Formula	Symmetry	Method	Result
Ti3C2Sb	#164	DFT (r2SCAN)	unit cell volume 80.70 Å³; number of formula units Z 1; volume per atom 13.45 Å³
LuGaAl2S6	#146	PET-MAD-S 1.6 (machine-learned potential)	unit cell volume (hexagonal axes, Z = 3) 572.3 Å³
Zr2Pt2AlSb	#122	DFT (r2SCAN)	unit cell volume 500.2 Å³; number of atoms in the cell 24
NaSiBO4	#82	DFT-PBE	unit cell volume (Z = 2) 155.1 Å³